When Cu2 S3 Si1 Te1 Zn1 (Cm) is calculated with r²SCAN, the elastic constant (C11) is 139 GPa, the elastic constant (C12) is 36.2 GPa, the elastic constant (C13) is 61.7 GPa, the elastic constant (C22) is 121 GPa, the elastic constant (C23) is 63.4 GPa and the elastic constant (C33) is 106 GPa.

When Cu1 Rh5 Y6 (Cmmm) is calculated with r²SCAN, the elastic constant (C44) is 37.0 GPa, the elastic constant (C55) is 37.2 GPa and the elastic constant (C66) is 30.1 GPa.